When In₂AlP₂Sb [I4mm, No. 107] is calculated with PET-OMat-S (machine-learned potential), the cell volume V (12 atoms) is 284.2 Å³ and the volume per atom is 23.68 Å³.
When In₂AlP₃ [P3m1, No. 156] is calculated with GFN1-xTB (tight binding), the cell volume V (Z = 2) is 296.0 Å³.
When Zr₄Mn₇Ge₆ [Im3̄m, No. 229] is calculated with r2SCAN meta-GGA, the cell volume V (Z = 2) is 542.0 Å³.
We ran DFT (PBEsol) on Mg₂HgCdS₄ [I4̄2m, No. 121] and found that its cell volume V is 379.4 Å³ and its number of formula units Z is 2.
When strontium monoaluminate [P2₁, No. 4] is calculated with r2SCAN meta-GGA, the cell volume V (28 atoms) is 383.6 Å³.
When YRu₄Si₆ [I4̄2m, No. 121] is calculated with MS0, the cell volume V is 352.0 Å³, the number of atoms in the cell is 22 and the volume per atom is 16.00 Å³.
When SrBaRhO₄ [I4mm, No. 107] is calculated with DFT (PBEsol), the cell volume V (14 atoms) is 199.5 Å³.
When Fe₇Ge [I4/mmm, No. 139] is calculated with DFT (PBEsol), the cell volume V is 177.9 Å³ and the number of atoms in the cell is 16.